DFT results

CdCl2 [R-3m], -1% biaxial strain in the (0001) plane by PBE+D3(BJ) → static dielectric constant κ 6.8